Compound; Space group; Theory; Computed band gap [eV]
LiGa2AsTe2; Cmc21; DD-r²SCANH with spin-orbit coupling; 1.39